DFT results

NaPt$_{3}$O$_{4}$ (space group No. 223)
functional: r²SCAN + spin-orbit coupling
remark: The undoped crystal's own electrons and holes change the coefficient by 10 μV/K or more up to 10²¹ per cm³ at 300 K, up to 10²¹ at 600 K and up to 10²¹ at 900 K, and the second set's often at heavier doping and lower temperature too. Those values hang on the overlap, and on giving electrons and holes the same relaxation time. r2SCAN can close a real gap
undoped Seebeck coefficient with scattering by density of states (300 K): 12 μV/K
undoped Seebeck coefficient with scattering by density of states (600 K): 23 μV/K
undoped Seebeck coefficient with scattering by density of states (900 K): 26 μV/K

SrSn$_{3}$Se$_{4}$ (space group No. 6)
functional: HSE06 + spin-orbit coupling
undoped Seebeck coefficient with scattering by density of states (600 K): 193 μV/K
undoped Seebeck coefficient with scattering by density of states (900 K): 179 μV/K

Pt$_{2}$TeSe$_{3}$ (space group No. 12)
functional: HSE06 + spin-orbit coupling
undoped Seebeck coefficient with scattering by density of states (300 K): -353 μV/K
undoped Seebeck coefficient with scattering by density of states (600 K): -178 μV/K
undoped Seebeck coefficient with scattering by density of states (900 K): -110 μV/K

Ca6Ge2O (space group Fm-3m)
functional: HSE06 + spin-orbit coupling
undoped Seebeck coefficient with scattering by density of states (600 K): -654 μV/K
undoped Seebeck coefficient with scattering by density of states (900 K): -428 μV/K

MgPtO$_{3}$ (space group No. 161)
functional: r²SCAN + spin-orbit coupling
remark: The undoped crystal's own electrons and holes change the coefficient by 10 μV/K or more up to 10¹⁸ per cm³ at 900 K, and the second set's often at heavier doping and lower temperature too. Those values hang on the gap, and on giving electrons and holes the same relaxation time. r2SCAN usually makes a gap too narrow. HSE06 gives these bands a gap of 2.71 eV
undoped Seebeck coefficient with scattering by density of states (900 K): -452 μV/K

chalcopyrite AgInS$_{2}$ (space group No. 122)
functional: r²SCAN + spin-orbit coupling
remark: The undoped crystal's own electrons and holes change the coefficient by 10 μV/K or more up to 10¹⁸ per cm³ at 900 K, and the second set's often at heavier doping and lower temperature too. Those values hang on the gap, and on giving electrons and holes the same relaxation time. r2SCAN usually makes a gap too narrow. HSE06 gives these bands a gap of 1.48 eV
undoped Seebeck coefficient with scattering by density of states (600 K): -675 μV/K
undoped Seebeck coefficient with scattering by density of states (900 K): -438 μV/K

AgPt$_{2}$Se$_{3}$ (space group No. 164)
functional: r²SCAN + spin-orbit coupling
remark: The undoped crystal's own electrons and holes change the coefficient by 10 μV/K or more up to 10¹⁹ per cm³ at 300 K, up to 10²⁰ at 600 K and up to 10²¹ at 900 K, and the second set's often at heavier doping and lower temperature too. Those values, of which some even have their sign reversed, hang on the gap, and on giving electrons and holes the same relaxation time. r2SCAN usually makes a gap too narrow. HSE06 gives these bands a gap of 0.55 eV
undoped Seebeck coefficient with scattering by density of states (300 K): -397 μV/K
undoped Seebeck coefficient with scattering by density of states (600 K): -233 μV/K
undoped Seebeck coefficient with scattering by density of states (900 K): -187 μV/K

half-Heusler HfIrBi (space group F-43m)
functional: r²SCAN + spin-orbit coupling
remark: The undoped crystal's own electrons and holes change the coefficient by 10 μV/K or more up to 10¹⁹ per cm³ at 300 K, up to 10²⁰ at 600 K and up to 10²⁰ at 900 K, and the second set's often at heavier doping and lower temperature too. Those values, of which some even have their sign reversed, hang on the gap, and on giving electrons and holes the same relaxation time. HSE06 gives these bands no gap
undoped Seebeck coefficient with scattering by density of states (300 K): -83 μV/K
undoped Seebeck coefficient with scattering by density of states (600 K): -75 μV/K
undoped Seebeck coefficient with scattering by density of states (900 K): -69 μV/K

Ca$_{3}$InP$_{3}$ (space group No. 62)
functional: r²SCAN + spin-orbit coupling
undoped Seebeck coefficient with scattering by density of states (600 K): -656 μV/K
undoped Seebeck coefficient with scattering by density of states (900 K): -547 μV/K

Ag$_{2}$HgGeS$_{4}$ (space group No. 121)
functional: r²SCAN + spin-orbit coupling
remark: The undoped crystal's own electrons and holes change the coefficient by 10 μV/K or more up to 10¹⁸ per cm³ at 600 K and up to 10¹⁹ at 900 K, and the second set's often at heavier doping and lower temperature too. Those values, of which some even have their sign reversed, hang on the gap, and on giving electrons and holes the same relaxation time. r2SCAN usually makes a gap too narrow. HSE06 gives these bands a gap of 1.22 eV
undoped Seebeck coefficient with scattering by density of states (300 K): -867 μV/K
undoped Seebeck coefficient with scattering by density of states (600 K): -406 μV/K
undoped Seebeck coefficient with scattering by density of states (900 K): -252 μV/K

arsenopyrite-type RuSbS
functional: HSE06 + spin-orbit coupling
undoped Seebeck coefficient with scattering by density of states (900 K): 685 μV/K

MgAuO$_{2}$ (space group No. 65)
functional: r²SCAN + spin-orbit coupling
remark: The undoped crystal's own electrons and holes change the coefficient by 10 μV/K or more up to 10²⁰ per cm³ at 300 K, up to 10²⁰ at 600 K and up to 10²¹ at 900 K, and the second set's often at heavier doping and lower temperature too. Those values, of which some even have their sign reversed, hang on the overlap, and on giving electrons and holes the same relaxation time. r2SCAN can close a real gap. HSE06 gives these bands a gap of 0.37 eV
undoped Seebeck coefficient with scattering by density of states (300 K): 83 μV/K
undoped Seebeck coefficient with scattering by density of states (600 K): 49 μV/K
undoped Seebeck coefficient with scattering by density of states (900 K): 39 μV/K